Computed values

r2SCAN run on Ag₂Au₄Sb (silver gold antimonide) (I4/mmm) finished: interband ε2 (0.5 eV) = 80, interband ε2 (0.75 eV) = 66, interband ε2 (1 eV) = 44, interband ε2 (1.25 eV) = 30, interband ε2 (1.5 eV) = 22, interband ε2 (2 eV) = 20
r2SCAN run on Sr₂Pd₃CuGa₄ intermetallic (P4̄m2) finished: interband ε2 (3 eV) = 4.5, interband ε2 (5 eV) = 4.6
r2SCAN run on ScCuIn5 (P4/mmm) finished: interband ε2 (3 eV) = 16, interband ε2 (5 eV) = 3.9
r2SCAN run on Eu₂Pt₂O₇ (europium platinum oxide) (Fd3̄m) finished: interband ε2 (0.5 eV) = 2.0, interband ε2 (0.75 eV) = 1.4, interband ε2 (1 eV) = 1.8, interband ε2 (1.25 eV) = 1.0, interband ε2 (1.5 eV) = 0.88, interband ε2 (2 eV) = 0.57